Computed values

K3NaTh2O6 [C2/c], Ba atom occupying a K lattice site (Ba_K), frac. coords [0.23, 0.08, 0.5], Wyckoff symbol 8f / DD-RSH-CAM (remark: further charges may be stable) / transition level above valence band (+1/0) 6.61 eV / transition level below conduction band (+1/0) 0.45 eV / transition level above valence band (0/-1) 6.77 eV / transition level below conduction band (0/-1) 0.29 eV
Nb2S9 [P-1], Br atom occupying a S lattice site (Br_S), Wyck. 2i, x/a = 0.4, y/b = 0.09, z/c = 0.21 / HSE06 / transition level above valence band (0/-1) 0.63 eV / transition level below conduction band (0/-1) 1.41 eV
AgHg2GaS4 [I-42m], Ga antisite on the Hg site (Ga_Hg) / r2SCAN with HSE06 band edges / transition level above valence band (+1/0) 1.18 eV / transition level below conduction band (+1/0) 0.01 eV
HfO2 (hafnium dioxide) [Pca2_1], Si interstitial (Si_i) / r2SCAN with HSE06 band edges / transition level above valence band (+4/+2) 3.92 eV / transition level below conduction band (+4/+2) 2.16 eV / transition level above valence band (+2/0) 4.29 eV / transition level below conduction band (+2/0) 1.80 eV / transition level above valence band (0/-2) 4.81 eV / transition level below conduction band (0/-2) 1.27 eV
LiGeBO4 [I-4], Ge vacancy (V_Ge) / HSE06 / transition level above valence band (-3/-4) 3.93 eV / transition level below conduction band (-3/-4) 2.85 eV
wolframite-type scandium orthotantalate, W atom occupying a Ta lattice site (W_Ta) / HSE06 / transition level above valence band (+1/0) 3.97 eV / transition level below conduction band (+1/0) 1.85 eV / transition level above valence band (-2/-3) 5.28 eV / transition level below conduction band (-2/-3) 0.54 eV
CaSc2S4 [Pnma], Zr on Sc's site, site 4c at 0.09 0.25 0.9 / HSE06 / transition level above valence band (+1/0) 2.10 eV / transition level below conduction band (+1/0) 0.16 eV
Ac3Si2S8I [C2/c], I vacancy (V_I) / r2SCAN+rVV10 with HSE06 band edges / transition level above valence band (+1/-1) 2.94 eV / transition level below conduction band (+1/-1) 1.06 eV
beta-Al2TiO5 [Cmcm], Si on Al's site / r2SCAN with HSE06 band edges (remark: further charges may be stable) / transition level above valence band (+1/0) 3.75 eV / transition level below conduction band (+1/0) 1.00 eV
YB3O6 (yttrium metaborate) [Ibam], B vacancy (V_B), 4b (0.5, 0, 0.25) / r2SCAN with HSE06 band edges (remark: further charges may be stable) / transition level above valence band (+2/+1) 0.54 eV / transition level below conduction band (+2/+1) 6.39 eV / transition level above valence band (+1/0) 1.24 eV / transition level below conduction band (+1/0) 5.69 eV / transition level above valence band (-2/-3) 3.21 eV / transition level below conduction band (-2/-3) 3.71 eV
Hg3BeTe4 [I-42m], Hg vacancy (V_Hg), Wyckoff position 2a (0, 0, 0) / HSE06 (remark: further charges may be stable) / transition level above valence band (+2/-2) 0.13 eV / transition level below conduction band (+2/-2) 0.73 eV
γ-YDS [P2_1/c], Zr atom occupying an Y lattice site (Zr_Y) / r2SCAN with HSE06 band edges / transition level above valence band (+1/0) 5.31 eV / transition level below conduction band (+1/0) 1.42 eV / transition level above valence band (0/-1) 6.48 eV / transition level below conduction band (0/-1) 0.24 eV
Cu2MgSiS4 [Pmn2_1], S vacancy (V_S), Wyckoff position 2a (0, 0.36, 0.89) / DD-RSH-CAM (remark: further charges may be stable) / transition level above valence band (+2/0) 0.74 eV / transition level below conduction band (+2/0) 3.09 eV / transition level above valence band (0/-1) 2.89 eV / transition level below conduction band (0/-1) 0.94 eV / transition level above valence band (-1/-2) 3.37 eV / transition level below conduction band (-1/-2) 0.46 eV
Sr4Hf3SnO12 [P-1], O vacancy, site 2i at 0.43 0.51 0.75 / r2SCAN with HSE06 band edges (remark: further charges may be stable) / transition level above valence band (+2/+1) 2.92 eV / transition level below conduction band (+2/+1) 3.01 eV / transition level above valence band (+1/0) 2.98 eV / transition level below conduction band (+1/0) 2.95 eV
NbS4 [C2/c], As atom occupying a S lattice site (As_S), frac. coords [0.25, 0.44, 0.56], Wyckoff symbol 8f / DD-RSH-CAM / transition level above valence band (0/-1) 0.93 eV / transition level below conduction band (0/-1) 0.93 eV
Mg2HfO4 [C2/m], H interstitial (H_i) / HSE06 / transition level above valence band (+1/-1) 3.93 eV / transition level below conduction band (+1/-1) 1.56 eV
alpha-aluminium oxide [R-3c], vanadium atom occupying an Al lattice site / HSE06 / transition level above valence band (+2/+1) 1.30 eV / transition level below conduction band (+2/+1) 6.79 eV / transition level above valence band (+1/0) 2.60 eV / transition level below conduction band (+1/0) 5.49 eV / transition level above valence band (0/-1) 5.05 eV / transition level below conduction band (0/-1) 3.05 eV
BaAl(BO3)F2 (barium aluminum borate difluoride) [P-62c], vanadium atom occupying an Al lattice site / DD-RSH-CAM / transition level above valence band (+2/+1) 1.91 eV / transition level below conduction band (+2/+1) 9.04 eV / transition level above valence band (+1/0) 4.01 eV / transition level below conduction band (+1/0) 6.94 eV / transition level above valence band (0/-1) 7.16 eV / transition level below conduction band (0/-1) 3.79 eV
TiSnO4 [Cm], Al atom occupying a Ti lattice site (Al_Ti), Wyckoff position 2a (0, 0, 0) / r2SCAN with HSE06 band edges / transition level above valence band (0/-1) 0.78 eV / transition level below conduction band (0/-1) 2.89 eV
a-Zr2Al2O7, La atom occupying a Zr site (La_Zr), average over sites / HSE06 (remark: this method failed its lab check; a learned potential made the glass; the carrier often lies away from the defect) / transition level above valence band (0/-1) 1.15 eV / transition level below conduction band (0/-1) 4.12 eV
InAl3P4 [P-43m], Mg on Al's site / HSE06 (remark: further charges may be stable) / transition level above valence band (0/-1) 0.14 eV / transition level below conduction band (0/-1) 2.27 eV
BaP10 [Cmc21], S on P's site, site 4a at 0 0.19 0.58 / HSE06 / transition level above valence band (+1/-1) 1.36 eV / transition level below conduction band (+1/-1) 0.59 eV
wollastonite (monocalcium silicate) [P-1], Cl atom occupying an O lattice site (Cl_O), Wyck. 2i, x/a = 0.24, y/b = 0.63, z/c = 0.52 / DD-RSH-CAM (remark: further charges may be stable) / transition level above valence band (+1/-1) 6.75 eV / transition level below conduction band (+1/-1) 2.30 eV
Ba3Si2As4 [C2/c], O on As's site, site 8f at 0.24 0.43 0.25 / HSE06 / transition level above valence band (+1/0) 1.31 eV / transition level below conduction band (+1/0) 0.02 eV
Sc2(SeO3)2(SeO4) [P2_1/c], H interstitial (H_i) / r2SCAN with HSE06 band edges / transition level above valence band (+1/-1) 3.12 eV / transition level below conduction band (+1/-1) 2.55 eV
Ba4PtTi2O10 [Cmce], N atom occupying an O lattice site (N_O), Wyckoff site 16g, x = 0.23, y = 0.11, z = 0.96 / DD-RSH-CAM / transition level above valence band (+1/0) 1.81 eV / transition level below conduction band (+1/0) 3.35 eV / transition level above valence band (0/-1) 2.80 eV / transition level below conduction band (0/-1) 2.36 eV
Zr3O3N2 [Cm], Zr vacancy, site 2a at 0 0 0 / r2SCAN with HSE06 band edges / transition level above valence band (+2/+1) 0.86 eV / transition level below conduction band (+2/+1) 3.02 eV
CaSnF6 [Fm-3m], Sb on Sn's site / r2SCAN with HSE06 band edges / transition level above valence band (+1/0) 5.54 eV / transition level below conduction band (+1/0) 2.56 eV / transition level above valence band (0/-1) 6.25 eV / transition level below conduction band (0/-1) 1.85 eV
w-BN [P63mc], O on N's site / r2SCAN with HSE06 band edges / transition level above valence band (+1/-1) 5.29 eV / transition level below conduction band (+1/-1) 1.24 eV
cubic spinel zinc indate, Mn atom occupying a Zn lattice site (Mn_Zn) / r2SCAN with HSE06 band edges (remark: further charges may be stable; Its formation energy is below zero at every Fermi level, so either the crystal takes up this defect in bulk, or a competing phase that would limit it isn't listed) / transition level above valence band (+3/+2) 0.99 eV / transition level below conduction band (+3/+2) 1.96 eV / transition level above valence band (+2/+1) 1.18 eV / transition level below conduction band (+2/+1) 1.78 eV / transition level above valence band (+1/0) 1.58 eV / transition level below conduction band (+1/0) 1.37 eV
hafnon (hafnium(IV) silicate), P-Y pair (P_Si–Y_Hf) / r²SCAN (remark: some electrons of P_Si–Y_Hf(-4) may be the host's own; P_Si–Y_Hf(-4) may not be converged) / transition level above valence band (-2/-4) 5.91 eV
Ba2TeSe2 [I4/mmm], Te vacancy (V_Te) / HSE06 / transition level above valence band (+2/0) 0.06 eV / transition level below conduction band (+2/0) 1.91 eV